Simulation summary

Compound & Space group & System & Functional & Remark & Seebeck coefficient at 300 K (doping 1e+18 per cm³) [μV/K] & Seebeck coefficient at 300 K (doping 1e+19 per cm³) [μV/K] & Seebeck coefficient at 300 K (doping 1e+20 per cm³) [μV/K] & Seebeck coefficient at 300 K (doping 1e+21 per cm³) [μV/K] \\
\hline
BaNiC2 & Amm2 & electrons & r2SCAN + SOC & The undoped crystal's own electrons and holes change the coefficient by 10 μV/K or more up to 10¹⁸ per cm³ at 300 K, up to 10¹⁹ at 600 K and up to 10²⁰ at 900 K, and the second set's often at heavier doping and lower temperature too. Those values hang on the gap, and on giving electrons and holes the same relaxation time. r2SCAN usually makes a gap too narrow. HSE06 gives these bands a gap of 0.77 eV & -639 & -457 & -264 & -93 \\
MgGaAlTeSe$_{3}$ & P1, triclinic & p-type transport & r2SCAN + SOC & - & 606 & 410 & 232 & 94 \\
Cu$_{2}$InAlSe$_{4}$ & I$\bar{4}$, tetragonal & p-type transport & HSE06 + SOC & - & 538 & 343 & 168 & 69 \\
In$_{2}$GeTe$_{4}$ & I$\bar{4}$2m, tetragonal & p-type transport & r2SCAN + SOC & The undoped crystal's own electrons and holes change the coefficient by 10 μV/K or more up to 10¹⁹ per cm³ at 300 K, up to 10²⁰ at 600 K and up to 10²⁰ at 900 K, and the second set's often at heavier doping and lower temperature too. Those values, of which some even have their sign reversed, hang on the gap, and on giving electrons and holes the same relaxation time. r2SCAN usually makes a gap too narrow. HSE06 gives these bands a gap of 0.29 eV & -19 & 118 & 167 & 37 \\
platinum diselenide & R$\bar{3}$m, rhombohedral & negative charge carriers (e⁻) & r2SCAN + SOC & The undoped crystal's own electrons and holes change the coefficient by 10 μV/K or more up to 10¹⁹ per cm³ at 600 K and up to 10²⁰ at 900 K, and the second set's often at heavier doping and lower temperature too. Those values hang on the gap, and on giving electrons and holes the same relaxation time. r2SCAN usually makes a gap too narrow. HSE06 gives these bands a gap of 0.76 eV & -570 & -373 & -190 & -62 \\
NaOH·H$_{2}$O & Pbca, orthorhombic & p-type transport & r2SCAN + SOC & The holes are so heavy that they may hop rather than move in bands, which the calculation assumes & 819 & 621 & 424 & 235 \\
paraelectric hexagonal YGaO$_{3}$ & - & p-type transport & HSE06 + SOC & - & 584 & 387 & 202 & 82 \\